Simulation summary

| Compound | Space group | Case | Functional | Result |
|---|---|---|---|---|
| CuAlTe2 | I-42d | (102) surface, ending in CuAlTe2 over CuAlTe2 | r2SCAN+rVV10 | perpendicular relaxation of the outermost aluminum atoms away from the slab's central plane -0.75 Å; perpendicular relaxation of the outermost copper atoms away from the slab's central plane -0.60 Å |
| intermetallic Ba2Au3(010) surface | Cmcm | terminated by Ba over Au | r2SCAN | perpendicular relaxation of the outermost barium atoms away from the slab's central plane 0.02 Å |
| Ag2NiCr2S6 (silver nickel chromium sulfide) | C2/m | (100) facet, terminated by S over 2 S | r2SCAN | perpendicular relaxation of the outermost sulfur atoms away from the slab's central plane 0.07 Å |